Calculated properties

| formula | space group | functional | result |
|---|---|---|---|
| Ba₂MgAg₆In | C2/m | r2SCAN | energy above the convex hull 98 meV/atom; cohesive energy (E_coh) 2.72 eV/atom; DOS at the Fermi level 0.46 per eV per atom; bare Sommerfeld coefficient 10.8 mJ/(mol K²); density ρ 6.46 g/cc |
| La₈Zn₂In | C2/m | r2SCAN | energy above the convex hull 27 meV/atom; cohesive energy (E_coh) 3.59 eV/atom; DOS at the Fermi level 1.01 per eV per atom; bare Sommerfeld coefficient 26.1 mJ/(mol K²); density ρ 6.45 g/cc |
| CaAgSn₃ | Cm | r2SCAN | energy above the convex hull 123 meV/atom; cohesive energy (E_coh) 3.16 eV/atom; DOS at the Fermi level 0.27 per eV per atom; bare Sommerfeld coefficient 3.15 mJ/(mol K²); density ρ 6.12 g/cc; formation energy E_f calculated with spin–orbit coupling (SOC) -0.216 eV/atom |
| K2NpZr2S6 | C2/m | r²SCAN+rVV10 | energy above the convex hull 30 meV/atom; cohesive energy (E_coh) 5.24 eV/atom; DOS at the Fermi level 0.39 per eV per atom; bare Sommerfeld coefficient 10.0 mJ/(mol K²); density ρ 4.07 g/cc; formation energy E_f calculated with spin–orbit coupling (SOC) -1.844 eV/atom |
| La₂Pt₆SnB | R3̄m | r2SCAN | energy above the convex hull 61 meV/atom; cohesive energy (E_coh) 6.06 eV/atom; DOS at the Fermi level 0.48 per eV per atom; bare Sommerfeld coefficient 11.3 mJ/(mol K²); density ρ 13.49 g/cc; formation energy E_f calculated with spin–orbit coupling (SOC) -0.877 eV/atom |
| ScCoPtGa | F-43m | r2SCAN | energy above the convex hull 89 meV/atom; cohesive energy (E_coh) 5.09 eV/atom; DOS at the Fermi level 0.26 per eV per atom; bare Sommerfeld coefficient 2.40 mJ/(mol K²); density ρ 10.25 g/cc; formation energy E_f calculated with spin–orbit coupling (SOC) -0.765 eV/atom |
| Sc2Rh5Si3 | Cmc21 | r2SCAN | energy above the convex hull 42 meV/atom; cohesive energy (E_coh) 5.96 eV/atom; DOS at the Fermi level 0.36 per eV per atom; bare Sommerfeld coefficient 8.5 mJ/(mol K²); density ρ 7.78 g/cc |
| ScZrAl₂ | P4/mmm | r2SCAN | energy above the convex hull 39 meV/atom; cohesive energy (E_coh) 4.70 eV/atom; DOS at the Fermi level 0.73 per eV per atom; bare Sommerfeld coefficient 6.88 mJ/(mol K²); density ρ 4.09 g/cc |
| EuAg2InS4 | I-42m | r2SCAN | energy above the convex hull 40 meV/atom; cohesive energy (E_coh) 3.68 eV/atom; DOS at the Fermi level 0.78 per eV per atom; bare Sommerfeld coefficient 14.72 mJ/(mol K²); density ρ 5.63 g/cc |
| SrPd₂SnP | P4/nmm | r2SCAN | energy above the convex hull 57 meV/atom; cohesive energy (E_coh) 4.14 eV/atom; DOS at the Fermi level 0.47 per eV per atom; bare Sommerfeld coefficient 5.55 mJ/(mol K²); density ρ 7.39 g/cc; formation energy E_f calculated with spin–orbit coupling (SOC) -0.812 eV/atom |
| Nb₅Al₃B | P6₃/mcm | r2SCAN | energy above the convex hull 15 meV/atom; cohesive energy (E_coh) 5.93 eV/atom; DOS at the Fermi level 0.40 per eV per atom; bare Sommerfeld coefficient 8.55 mJ/(mol K²); density ρ 6.46 g/cc |
| Ti₈WSn₂ | Immm | r2SCAN | energy above the convex hull 86 meV/atom; cohesive energy (E_coh) 4.90 eV/atom; DOS at the Fermi level 0.72 per eV per atom; bare Sommerfeld coefficient 18.7 mJ/(mol K²); density ρ 6.69 g/cc; formation energy E_f calculated with spin–orbit coupling (SOC) -0.170 eV/atom |